{"formula": "CdZnSSe", "sg": "Pmm2", "xc": "Stillinger-Weber (force field)", "cell volume V [Å³]": 95.00, "number of atoms in the cell": 4}
{"formula": "ZnGeMoO6", "sg": "P-421m", "xc": "HSE06", "cell volume V (18 atoms) [Å³]": 254.7}
{"formula": "Ti2NbN3", "sg": "Cmmm", "xc": "vdW-DF-cx", "cell volume V (24 atoms) [Å³]": 237.1}
{"formula": "YWFe6Co5", "sg": "Imm2", "xc": "PBE", "cell volume V (Z = 2) [Å³]": 331.0}
{"formula": "Sc2Hf5Zr4", "sg": "C2/m", "xc": "r2SCAN", "cell volume V (22 atoms) [Å³]": 506.7}
{"formula": "P2Se", "sg": "P21/m", "xc": "r2SCAN+rVV10", "cell volume V [Å³]": 127.6, "number of formula units Z": 2, "volume per atom [Å³]": 21.27}
{"formula": "Sc5Ge2Sb", "sg": "I4/mcm", "xc": "r2SCAN", "cell volume V (Z = 4) [Å³]": 679.4}
{"formula": "Y2Au2Sn", "sg": "P4/mbm", "xc": "r2SCAN", "cell volume V [Å³]": 234.4, "number of formula units Z": 2}
{"formula": "BaV2SnO6", "sg": "P4/mmm", "xc": "r2SCAN", "cell volume V (10 atoms) [Å³]": 118.3}
{"formula": "Hf4Zr12C15", "sg": "Im-3m", "xc": "r2SCAN", "cell volume V (62 atoms) [Å³]": 827.7}
{"formula": "Mo3Ge", "sg": "P4/nmm", "xc": "r2SCAN", "cell volume V (8 atoms) [Å³]": 123.0}
{"formula": "Sr4Mg5La", "sg": "P4/mmm", "xc": "MACE-MPA-0 (machine-learned potential)", "cell volume V [Å³]": 352.9, "number of atoms in the cell": 10}
{"formula": "Cs2BaF4", "sg": "I-42d", "xc": "r2SCAN", "cell volume V [Å³]": 609.3, "number of formula units Z": 4}
{"formula": "AuMg5", "sg": "P-62m", "xc": "r2SCAN", "cell volume V [Å³]": 119.1, "number of formula units Z": 1}
{"formula": "W3Ge2", "sg": "P4/mbm", "xc": "r2SCAN", "cell volume V [Å³]": 152.9, "number of atoms in the cell": 10, "volume per atom [Å³]": 15.29}
{"formula": "LiCuO", "sg": "I4/mmm", "xc": "PBE", "cell volume V [Å³]": 280.6, "number of formula units Z": 8, "volume per atom [Å³]": 11.69}
{"formula": "CdZn4S5", "sg": "R3m", "xc": "PBEsol", "cell volume V (hexagonal axes) [Å³]": 606.9, "number of formula units Z": 3}
{"formula": "Ba4AlSi3", "sg": "C2/m", "xc": "r2SCAN", "cell volume V [Å³]": 1064, "number of atoms in the cell": 32}
{"formula": "MnPtSb", "sg": "F-43m", "xc": "CHGNet 0.3.0 (machine-learned potential)", "cell volume V (Z = 4) [Å³]": 245.2}
{"formula": "BaMg2AgSi", "sg": "I4mm", "xc": "LDA", "cell volume V (10 atoms) [Å³]": 235.6, "volume per atom [Å³]": 23.56}
{"formula": "Na2Cr2US6", "sg": "C2/m", "xc": "r2SCAN", "cell volume V (Z = 2) [Å³]": 465.7}
{"formula": "W4MoC5", "sg": "Amm2", "xc": "PET-OMAD-S (machine-learned potential)", "cell volume V [Å³]": 205.8, "number of formula units Z": 2, "volume per atom [Å³]": 10.29}
{"formula": "Au3As", "sg": "Pm-3m", "xc": "optB88-vdW", "cell volume V [Å³]": 121.8, "number of atoms in the cell": 4}
{"formula": "SrSm2Se4", "sg": "I-42d", "xc": "HSEsol", "cell volume V (Z = 4) [Å³]": 692.4}